Computed values

## BaCu2O2 in I41/amd
r2SCANh results
heat of formation: -1.52 eV/atom

## Ag2PO3F in C2/c
r2SCAN meta-GGA results
heat of formation: -1.59 eV/atom

## intermetallic La3Cu3Au2 in Cmcm
r2SCAN meta-GGA results
heat of formation: -0.48 eV/atom

## AlAs2In2N in Imm2
BEEF-vdW results
heat of formation: -0.12 eV/atom

## rubidium hafnium nitride RbHf2N3 in P-3m1
r2SCAN meta-GGA results
heat of formation: -1.57 eV/atom

## intermetallic MnRh4Al3 in I4/mmm
r2SCAN meta-GGA results
heat of formation: -1.03 eV/atom

## LiCuSe in P63/mmc
DFT (PBEsol) results
heat of formation: -0.62 eV/atom

## titanium tantalum chromium silicide Ti4TaCrSi4 in P3m1
GAM results
remark: doubtful: it includes the strain energy of another functional's geometry
heat of formation: 0.24 eV/atom

## GeOPb3 in Pm-3m
HSE06 hybrid DFT results
remark: doubtful: it includes the strain energy of another functional's geometry
heat of formation: -0.08 eV/atom

## scandium rhodium platinum silicide Sc2RhPt3Si4 in P-4m2
r2SCAN meta-GGA results
heat of formation: -1.06 eV/atom

## GdLuCu2Ge2 in P3m1
r2SCAN meta-GGA results
heat of formation: -0.71 eV/atom

## In4BaAs2 in R-3m
r2SCAN meta-GGA results
heat of formation: -0.29 eV/atom

## intermetallic MnCuZnGa in F-43m
r2SCAN meta-GGA results
heat of formation: -0.10 eV/atom

## Cl3H4NPb in R3
PET-MAD-S 1.6 (machine-learned potential) results
heat of formation: -0.88 eV/atom

## GeMnOTh in P4/nmm
r2SCAN meta-GGA results
heat of formation: -1.94 eV/atom

## ZrNbMoS5 in Cm
r2SCAN+rVV10 results
heat of formation: -1.38 eV/atom

## As3B6PSb2 in P3m1
PET-OMat-S (machine-learned potential) results
heat of formation: 0.14 eV/atom

## Mo2CoNiGe2 in Pmc21
OFR2 results
remark: doubtful: it includes the strain energy of another functional's geometry
heat of formation: -0.15 eV/atom

## intermetallic Pd6AgHg5 in P2/m
r2SCAN meta-GGA results
heat of formation: -0.22 eV/atom

## GeO4Ti in Pmc21
DFT (PBEsol) results
heat of formation: -2.37 eV/atom

## zinc silicide ZnSi3 in P-6m2
DFT (PBEsol) results
heat of formation: 0.32 eV/atom

## barium strontium tungsten oxide BaSr2W2O9 in R3m
r2SCAN+D3(BJ) results
remark: doubtful: it includes the strain energy of another functional's geometry
heat of formation: -2.96 eV/atom

## silver palladium oxide Ag2PdO2 in Immm
r2SCAN meta-GGA results
heat of formation: -0.32 eV/atom

## Hg2SnGeAs4 in I-4
DFT (PBEsol) results
heat of formation: 0.02 eV/atom